Calculated properties

Sr3Ni4As4 (strontium nickel arsenide) (Immm)
functional: r2SCAN meta-GGA
energy above hull: 42 meV/atom
cohesive energy: 4.01 eV/atom
states at Fermi level: 0.61 per eV per atom
unenhanced Sommerfeld coefficient: 15.9 mJ/(mol K²)
density: 6.21 g/cm³

YCoMnO5 (C2/c)
functional: PET-OMat, harmonic, at constant volume, on a structure that the potential relaxed and DFT didn't
harmonic heat capacity at 298 K by a learned potential: 146.4 J/(mol K)

Y4CuSe3 (yttrium copper selenide) (Cmmm)
functional: r2SCAN meta-GGA
energy above hull: 30 meV/atom
cohesive energy: 5.08 eV/atom
states at Fermi level: 0.61 per eV per atom
unenhanced Sommerfeld coefficient: 11.52 mJ/(mol K²)
density: 5.69 g/cm³

Ta3RhPt2 intermetallic (P4/mmm)
functional: PBEsol+DMFT
electronic heat capacity coefficient γ: 9.738 mJ/(mol K²)

ordered La3Mg1.5Zn0.5 (P21/m)
functional: r2SCAN meta-GGA
energy above hull: 34 meV/atom
cohesive energy: 3.14 eV/atom
states at Fermi level: 1.00 per eV per atom
unenhanced Sommerfeld coefficient: 11.80 mJ/(mol K²)
density: 5.15 g/cm³

Zn(N3)2 (zinc azide) (P21/c)
functional: r²SCAN+rVV10
vibrational entropy (50 K): 18.9 J/(mol K)
vibrational entropy (100 K): 51.8 J/(mol K)
vibrational entropy (200 K): 107.8 J/(mol K)
vibrational entropy (298 K): 149.8 J/(mol K)
vibrational entropy (600 K): 240.1 J/(mol K)
vibrational entropy (1000 K): 317.1 J/(mol K)

NbV6Sn6 intermetallic (P6/mmm)
functional: r2SCAN meta-GGA
energy above hull: 14 meV/atom
cohesive energy: 4.29 eV/atom
states at Fermi level: 0.42 per eV per atom
unenhanced Sommerfeld coefficient: 12.7 mJ/(mol K²)
density: 7.84 g/cm³
formation energy with spin-orbit coupling: -0.129 eV/atom

NbCu4 intermetallic (R-3m)
functional: PBEsol+DMFT
electronic heat capacity coefficient γ: 5.270 mJ/(mol K²)

LaAu2Si (lanthanum gold silicide) (Cmcm)
functional: r2SCAN meta-GGA
energy above hull: 119 meV/atom
cohesive energy: 4.54 eV/atom
states at Fermi level: 0.49 per eV per atom
unenhanced Sommerfeld coefficient: 4.60 mJ/(mol K²)
density: 11.13 g/cm³
formation energy with spin-orbit coupling: -0.697 eV/atom

KZnSnTe3 (potassium zinc tin telluride) (P21/m)
functional: r²SCAN+rVV10
energy above hull: 69 meV/atom
cohesive energy: 2.85 eV/atom
states at Fermi level: 0.30 per eV per atom
unenhanced Sommerfeld coefficient: 4.20 mJ/(mol K²)
density: 5.01 g/cm³
formation energy with spin-orbit coupling: -0.575 eV/atom

Hf2FeIr intermetallic (Fm-3m)
functional: PBEsol+DMFT
electronic heat capacity coefficient γ: 23.884 mJ/(mol K²)

ordered Sn0.5Ge0.25Si0.25 (I-42d)
functional: r²SCAN, harmonic, at constant volume
harmonic heat capacity at 298 K by r2SCAN: 23.0 J/(mol K)

Ir3Zn intermetallic (I4/mmm)
functional: r2SCAN meta-GGA
energy above hull: 41 meV/atom
cohesive energy: 5.79 eV/atom
states at Fermi level: 0.50 per eV per atom
unenhanced Sommerfeld coefficient: 4.68 mJ/(mol K²)
density: 19.07 g/cm³
formation energy with spin-orbit coupling: -0.076 eV/atom

Cr5Rh6Al intermetallic (Immm)
functional: r2SCAN meta-GGA
cohesive energy: 4.77 eV/atom
states at Fermi level: 0.80 per eV per atom
unenhanced Sommerfeld coefficient: 22.6 mJ/(mol K²)
density: 9.21 g/cm³

ordered Al0.5Ga0.5Co (Fm-3m)
functional: PBEsol+DMFT
electronic heat capacity coefficient γ: 2.704 mJ/(mol K²)

Ru2PtCuAl2 (Cmmm)
functional: PBEsol+DMFT
electronic heat capacity coefficient γ: 12.462 mJ/(mol K²)

2H-YCuO2 (P63/mmc)
functional: DFT (PBEsol)
lowest optical phonon at the zone centre (negative if imaginary): 36.04 cm⁻¹
mean linear thermal expansion coefficient at 300 K: 1.160 10⁻⁶/K
thermal expansion coefficient across the c axis at 300 K: 2.130 10⁻⁶/K
thermal expansion coefficient along the c axis at 300 K: -0.780 10⁻⁶/K
mean Grüneisen parameter at 300 K: 0.192
heat capacity at constant pressure at 300 K: 81.28 J/(mol K)

BaAgAlSn2 intermetallic (I-4m2)
functional: r2SCAN meta-GGA
energy above hull: 43 meV/atom
cohesive energy: 3.40 eV/atom
states at Fermi level: 0.22 per eV per atom
unenhanced Sommerfeld coefficient: 2.60 mJ/(mol K²)
density: 6.24 g/cm³
formation energy with spin-orbit coupling: -0.392 eV/atom

WCo3CuAl3 intermetallic (P4mm)
functional: PBEsol+DMFT
electronic heat capacity coefficient γ: 77.816 mJ/(mol K²)

La3FeInS7 (lanthanum iron indium sulfide) (P63)
functional: r2SCAN meta-GGA
isochoric heat capacity (50 K): 89 J/(mol K)
isochoric heat capacity (100 K): 182 J/(mol K)
isochoric heat capacity (200 K): 257 J/(mol K)
isochoric heat capacity (298 K): 278 J/(mol K)
isochoric heat capacity (600 K): 294 J/(mol K)
isochoric heat capacity (1000 K): 298 J/(mol K)

MgZn2F6 (magnesium zinc fluoride) (P-31m)
functional: r2SCAN meta-GGA
vibrational entropy (50 K): 10.8 J/(mol K)
vibrational entropy (100 K): 46.8 J/(mol K)
vibrational entropy (200 K): 131.4 J/(mol K)
vibrational entropy (298 K): 202.5 J/(mol K)
vibrational entropy (600 K): 345.6 J/(mol K)
vibrational entropy (1000 K): 457.2 J/(mol K)

TaPd4Cu5 intermetallic (P-1)
functional: r2SCAN meta-GGA
energy above hull: 64 meV/atom
cohesive energy: 4.55 eV/atom
states at Fermi level: 0.41 per eV per atom
unenhanced Sommerfeld coefficient: 9.6 mJ/(mol K²)
density: 11.36 g/cm³
formation energy with spin-orbit coupling: -0.170 eV/atom

SrPdAs (strontium palladium arsenide) (P-6m2)
functional: r2SCAN meta-GGA
energy above hull: 0.0 meV/atom
cohesive energy: 4.00 eV/atom
states at Fermi level: 0.52 per eV per atom
unenhanced Sommerfeld coefficient: 3.69 mJ/(mol K²)
density: 6.28 g/cm³

Sr4YTe5 (I4/m)
functional: r²SCAN+rVV10
energy above hull: 40 meV/atom
cohesive energy: 4.37 eV/atom
states at Fermi level: 0.30 per eV per atom
unenhanced Sommerfeld coefficient: 7.0 mJ/(mol K²)
density: 5.13 g/cm³
formation energy with spin-orbit coupling: -1.899 eV/atom

Gd2Cu2Tl intermetallic (Cmmm)
functional: r2SCAN meta-GGA
energy above hull: 0.0 meV/atom
cohesive energy: 3.90 eV/atom
states at Fermi level: 0.69 per eV per atom
unenhanced Sommerfeld coefficient: 8.05 mJ/(mol K²)
density: 9.75 g/cm³
formation energy with spin-orbit coupling: -0.341 eV/atom

CaSc2O4 (calcium scandate) (Cmcm)
functional: a learned potential, harmonic, at constant volume, on a structure that the potential relaxed and DFT didn't
harmonic heat capacity at 298 K by a learned potential: 133.7 J/(mol K)

Ca3TbAlTi3O12 (Pc)
functional: r²SCAN, harmonic, at constant volume
harmonic heat capacity at 298 K by r2SCAN: 380 J/(mol K)

Pt2NbGe (platinum niobium germanide) (Pmma)
functional: r2SCAN meta-GGA
energy above hull: 58 meV/atom
cohesive energy: 5.99 eV/atom
states at Fermi level: 0.56 per eV per atom
unenhanced Sommerfeld coefficient: 5.28 mJ/(mol K²)
density: 13.9 g/cm³
formation energy with spin-orbit coupling: -0.546 eV/atom

AgCuS4 (P2/c)
functional: r2SCAN meta-GGA
energy above hull: 57 meV/atom
cohesive energy: 3.18 eV/atom
states at Fermi level: 0.05 per eV per atom
unenhanced Sommerfeld coefficient: 0.66 mJ/(mol K²)
density: 4.27 g/cm³

Co4Pt2Cu intermetallic (R-3m)
functional: PBEsol+DMFT
electronic heat capacity coefficient γ: 147.14 mJ/(mol K²)

Pt8Ni (I4/mmm), (001) surface, 3.9 Å film
functional: PBEsol+DMFT
electronic heat capacity coefficient γ: 36.738 mJ/(mol K²)

Sc2CoCuSn2 (P3m1)
functional: r2SCAN meta-GGA
energy above hull: 41 meV/atom
cohesive energy: 4.37 eV/atom
states at Fermi level: 0.46 per eV per atom
unenhanced Sommerfeld coefficient: 6.54 mJ/(mol K²)
density: 6.60 g/cm³
formation energy with spin-orbit coupling: -0.501 eV/atom